Simulation summary

compound & space group & theory & result \\
\hline
PtNiAl$_2$ & Fm$\bar{3}$m & DFT (r2SCAN) & unit cell volume (Z = 4) 210.2 Å³ \\
TiMoBi & Cmcm & r2SCAN+rVV10 & cell volume (Z = 4) 253.6 Å³ \\
Cd$_3$N & P$\bar{6}$m2 & r2SCAN-L & unit cell volume (Z = 1) 73.57 Å³ \\
K$_2$CdFCl$_3$ & Immm & r2SCAN+D3(BJ) & unit cell volume (Z = 2) 356.8 Å³; volume per atom 25.49 Å³ \\
C$_4$HN$_5$ & P2$_1$/c & PET-OMAD-S+D3(BJ) (machine-learned potential) & unit cell volume (40 atoms) 481.0 Å³; volume per atom 12.03 Å³ \\
CsTlGe2I6 & R3 & r2SCAN+rVV10 & cell volume V (hexagonal axes, 30 atoms) 1234 Å³ \\
Ca2SbI & R-3m & r2SCAN+rVV10 & unit cell volume (hexagonal axes, 12 atoms) 411.8 Å³ \\
InGa2AlO6 & R3 & DFT (PBEsol) & volume of the unit cell (hexagonal axes, 30 atoms) 304.4 Å³; volume per atom 10.15 Å³ \\
AlBNAs & P$\bar{6}$m2 & PET-MAD-S 1.6+D3(BJ) (machine-learned potential) & cell volume 63.55 Å³; number of formula units Z 1; volume per atom 15.89 Å³ \\
Sr$_8$Cu$_3$In$_4$N$_5$ & Immm & DFT (r2SCAN) & cell volume V 896.8 Å³; number of formula units Z 2; volume per atom 22.42 Å³ \\
Fe$_2$Pd$_3$Pt$_2$Ni & Amm2 & EAM (force field) & cell volume 215.3 Å³; number of atoms in the cell 16; volume per atom 13.46 Å³ \\
ZrAs$_2$Se$_5$ & P$\bar{1}$ & r2SCAN+rVV10 & unit cell volume 1741 Å³; number of atoms in the cell 64 \\